crystal & symmetry & experimental value & method & remark & result \\
\hline
Mn2CoAl2B2 & Cmmm & - & r2SCAN, harmonic, at constant volume & - & C_v (r2SCAN, harmonic, T = 298 K) 134.4 J/(mol K) \\
Ba2Pt4In3Sn & P-4m2 & - & r²SCAN & - & energy above the hull (EAH) 9 meV per atom; atomisation energy per atom 4.53 eV per atom; DOS(E_F) 0.50 per eV per atom; band-structure Sommerfeld coefficient γ_band 11.8 mJ/(mol K²); density 10.29 g cm⁻³; ΔH_f (incl. SOC) -0.774 eV per atom \\
amorphous Ge–Se–S (48 at.% Ge, 5 at.% Se and 47 at.% S) & - & - & r2SCAN+rVV10 & a learned potential made the glass & vibrational entropy at 300 K 4.03 k_B per atom; zero-point energy per atom 35.7 meV per atom \\
Sc8Co2In & Imm2 & - & r²SCAN & - & energy above the hull (EAH) 60 meV per atom; atomisation energy per atom 4.19 eV per atom; DOS(E_F) 0.53 per eV per atom; band-structure Sommerfeld coefficient γ_band 13.9 mJ/(mol K²); density 4.29 g cm⁻³ \\
Ba3ZnTa2O9 (barium zinc tantalate) & P-3m1 & - & r²SCAN & - & heat capacity at constant volume (50 K) 68 J/(mol K); heat capacity at constant volume (100 K) 159 J/(mol K); heat capacity at constant volume (200 K) 260 J/(mol K); heat capacity at constant volume (298 K) 306 J/(mol K); heat capacity at constant volume (600 K) 354 J/(mol K); heat capacity at constant volume (1000 K) 366 J/(mol K) \\
Ti2W5 & R-3m & - & PBEsol+DMFT & - & Sommerfeld coefficient 15.470 mJ/(mol K²) \\
Cu3ScS3 & R-3 & - & r²SCAN & - & heat capacity at constant volume (50 K) 50.4 J/(mol K); heat capacity at constant volume (100 K) 102.9 J/(mol K); heat capacity at constant volume (200 K) 147.7 J/(mol K); heat capacity at constant volume (298 K) 161.0 J/(mol K); heat capacity at constant volume (600 K) 170.8 J/(mol K); heat capacity at constant volume (1000 K) 173.6 J/(mol K) \\
olivine-type Mg2GeSe4 & - & - & r²SCAN & - & 50 K vibrational entropy 27.3 J/(mol K); 100 K vibrational entropy 83.3 J/(mol K); 200 K vibrational entropy 175.7 J/(mol K); 298 K vibrational entropy 238.7 J/(mol K); 600 K vibrational entropy 357.0 J/(mol K); 1000 K vibrational entropy 445.2 J/(mol K) \\
ZrS2 (zirconium disulfide) & C2/m & ZrS2 (P-3m1): linear thermal expansion coefficient 11.7 10⁻⁶/K (300 to 1273 K), heat capacity 68.8 J/(mol K) (298 K), standard entropy 18.7 cal/(mol K) (298 K) & r²SCAN & - & lowest zone-center optical phonon frequency (negative if imaginary) 70.97 cm^-1; orientation-averaged linear thermal expansion coefficient α_L(300 K) 10.21 10⁻⁶/K; mode-averaged Grüneisen parameter at T = 300 K 0.824; C_p at 300 K 68.58 J/(mol K); absolute entropy at 298.15 K 90.06 J/(mol K) \\
V3FePt6 & P21/m & - & r²SCAN & - & energy above the hull (EAH) 55 meV per atom; atomisation energy per atom 5.81 eV per atom; DOS(E_F) 0.68 per eV per atom; band-structure Sommerfeld coefficient γ_band 16.0 mJ/(mol K²); density 15.9 g cm⁻³; ΔH_f (incl. SOC) -0.522 eV per atom \\
InSbSe2 & R-3m & - & r2SCAN+rVV10 & - & 50 K vibrational entropy 38.0 J/(mol K); 100 K vibrational entropy 90.4 J/(mol K); 200 K vibrational entropy 154.4 J/(mol K); 298 K vibrational entropy 193.2 J/(mol K); 600 K vibrational entropy 262.4 J/(mol K); 1000 K vibrational entropy 313.2 J/(mol K) \\
La4CuPdSn8 & Cm & - & PBEsol+DMFT & - & Sommerfeld coefficient 15.44 mJ/(mol K²) \\